Compound	Symmetry	System	Method	Remark	Result
Na5Nd4Si4O16F	I-4	at 300 K	r2SCAN meta-GGA	-	lattice contribution to the thermal conductivity along a within one grain of size 100 nm 0.87 W/mK; κ_L along b in a single 100 nm grain 0.87 W/mK; intragranular κ_lat along the c axis (grain size 100 nm) 1.1 W/mK
Mg₂Ca₂As₂O	I4/mmm, no. 139	-	r2SCAN meta-GGA	-	per-atom electron population of the occupied As(4s) states 1.8; occupied As 4s band center relative to the valence band maximum -9.75 eV; per-atom electron population of the occupied As(4p) states 5.0; occupied As 4p band center relative to the valence band maximum -1.49 eV; per-atom electron population of the occupied O(2p) states 5.5; occupied O 2p band center relative to the valence band maximum -4.40 eV
TiCrNaS₄	Cm, no. 8	pressurized to 10 GPa	MACE-MPA-0 (machine-learned potential)	-	lowest zone-center optical phonon frequency (negative if imaginary) 111.9 cm⁻¹
Si2MoWO10	P-1	-	HSE06 hybrid DFT	-	calculated energy gap 3.39 eV
BiSnPt₆	P4/mmm, no. 123	-	r2SCAN meta-GGA	metallic, and in good metals electrons carry most of the heat	Pugh's ductility index (B/G) 5.25; longitudinal sound velocity v_L 3.67 km s⁻¹; sound velocity v_T (shear mode) 1.43 km s⁻¹; average speed of sound 1.62 km s⁻¹; θ_Debye 187 K; minimum lattice thermal conductivity 0.55 W/mK
Mg₂SrP₂	P-3m1, no. 164	T = 300 K	r2SCAN meta-GGA	-	50% thermal conductivity accumulation frequency 67 cm⁻¹; 90% thermal conductivity accumulation frequency 193 cm⁻¹
Ag₉Cu	Pmmm, no. 47	-	r2SCAN meta-GGA	-	interband contribution to ε_2 at 0.5 eV 5.0; interband contribution to ε_2 at 0.75 eV 1.3; interband contribution to ε_2 at 1 eV 0.51; interband contribution to ε_2 at 1.25 eV 0.25; interband contribution to ε_2 at 1.5 eV 0.16; interband contribution to ε_2 at 2 eV 0.39
NpCe₂Tl₃Se₆	C2/m, no. 12	-	r²SCAN+rVV10 shifted to the HSE06 gap	-	calculated excess of the optical onset over the energy gap 0.54 eV; photon energy at which the direct absorption coefficient reaches 10 μm⁻¹ 3.17 eV; direct absorption coefficient at 589 nm 0.00 per μm; ideal PCE at 0.5 μm absorber thickness (direct transitions only) 7.3 %